[PBEsol, quasi-harmonic to first order, at constant pressure, with the electrons' part, if any] Ti5Si3C (P63/mcm, hexagonal): constant-pressure heat capacity at room temperature calculated with PBEsol = 192.6 J/(mol K)
[PBEsol, quasi-harmonic to first order, at constant pressure, with the electrons' part, if any] HoCuAgIn (P4/nmm, tetragonal): constant-pressure heat capacity at room temperature calculated with PBEsol = 101.6 J/(mol K)